DFT results

Compound  Symmetry  Theory  Remark  Result
monoclinic Cd4 Hg1 Se5 Te1 Zn1  Cm  GGA-PBEsol  -  conventional cell volume 678.1 Å³; number of formula units Z 2
tetragonal Fe2 Ni2 Pt5 Si1  P4/mmm  OFR2  doubtful  cell volume V 133.6 Å³; number of atoms in the cell 10
trigonal Cs2 O4 Si1 Sr1  P-3m1  GGA-PBEsol  -  cell volume V (Z = 1) 137.1 Å³
orthorhombic Ca1 Pd5  Cmmm  r²SCAN  -  unit cell volume (12 atoms) 195.7 Å³; volume per atom 16.31 Å³
cubic perovskite CaRuO3  -  r²SCAN  not the ground state  unit cell volume 59.30 Å³; number of formula units Z 1
orthorhombic Ag4 V1  Fmmm  HSE  -  unit cell volume (20 atoms) 332.8 Å³
orthorhombic Cr1 Os1 Ru4 V6  Immm  r2SCAN+rVV10  -  unit cell volume (Z = 2) 313.3 Å³
trigonal Al3 Cu1 Rh1  P-3m1  r²SCAN  -  volume of the unit cell 151.6 Å³; number of atoms in the cell 10
monoclinic Cd2 S3 Se1 Zn2  Pm  MACE-MPA-0 (machine-learned potential)  -  unit-cell volume 191.8 Å³; number of formula units Z 1
LiLaO2  R-3m  GGA-PBEsol  -  unit cell volume (hexagonal axes, Z = 3) 210.0 Å³
LaAu4Sn  P6/mmm  r²SCAN  -  cell volume 134.0 Å³; number of atoms in the cell 6
rhombohedral Br1 Cu1 H1 Li1  R3m  PET-OMat-S (machine-learned potential)  -  unit cell volume (hexagonal axes, Z = 3) 202.3 Å³
orthorhombic Hg2 Mg1 Te3  Imm2  PET-OMat-S (machine-learned potential)  -  volume of the unit cell 432.6 Å³; number of formula units Z 2
tetragonal Mo1 Ni3 Pd4  P-4m2  EAM (force field)  -  conventional cell volume 111.1 Å³; number of formula units Z 1; volume per atom 13.88 Å³
orthorhombic Mg1 Ni1 Si1  Pnma  r²SCAN  -  unit cell volume 168.7 Å³; number of formula units Z 4
Ti2Pt2GeSi  R3m  GGA-PBEsol  -  unit-cell volume (hexagonal axes, 18 atoms) 305.3 Å³; volume per atom 16.96 Å³
trigonal Cs2 Ni1 O6 Te1  P-3m1  HSE  -  volume of the conventional unit cell (10 atoms) 186.1 Å³
zinc-blende GaSb  -  r²SCAN  -  volume of the unit cell 230.6 Å³; number of formula units Z 4; volume per atom 28.83 Å³
2H-CuAlO2  P63/mmc  r2SCAN+U+rVV10  -  unit-cell volume 78.88 Å³; number of atoms in the cell 8
LiI  Fm-3m  PBE+D3(BJ)  -  volume of the unit cell 201.4 Å³; number of formula units Z 4
wurtzite CdSe  P63mc  rSCAN  -  cell volume V 114.8 Å³; number of atoms in the cell 4
orthorhombic Pt3 Rb2 Te4  Fmmm  PET-MAD-S 1.6 (machine-learned potential)  -  volume of the unit cell 1159 Å³; number of formula units Z 4
trigonal S2 Se2 Ti1 W1  P3m1  rev-vdW-DF2  -  cell volume (Z = 1) 117.7 Å³; volume per atom 19.62 Å³
triclinic Mg3 S5 Se1 Zn3  P1  HSE  -  volume of the conventional unit cell (Z = 1) 261.6 Å³
tetragonal Ba1 P2 Zn2  I4/mmm  r²SCAN  -  volume of the unit cell (Z = 2) 212.7 Å³
NbTaS3Se  P3m1  rVV10  -  unit cell volume 123.4 Å³; number of formula units Z 1
LaPd2Al2  P4/nmm  r²SCAN  -  volume of the conventional unit cell 197.3 Å³; number of formula units Z 2
luzonite-type InGa3N4  -  GFN1-xTB (tight binding)  -  unit cell volume 110.5 Å³; number of atoms in the cell 8
rhombohedral As2 Li4 Sr1  R-3m  HSE  -  conventional cell volume (hexagonal axes) 400.3 Å³; number of atoms in the cell 21
AlB2-type MgB2  P6/mmm  r²SCAN  -  unit cell volume 28.63 Å³; number of atoms in the cell 3; volume per atom 9.542 Å³
In2WO4  P-3m1  HSE  -  unit cell volume (14 atoms) 285.2 Å³; volume per atom 20.37 Å³
monoclinic C3N2H4I  C2/m  HSE06+D3  -  unit cell volume (40 atoms) 511.7 Å³